[r²SCAN] BaSr2O3 [P-3m1]: isochoric specific heat at 298 K = 0.379 J/(g K)